Calculated properties

Q: What does r2SCAN give for gamma-magnesium orthogermanate?
A: The Fröhlich effective mass for holes is 2.6 m_0 and the electron Fröhlich mass is 0.36 m_0.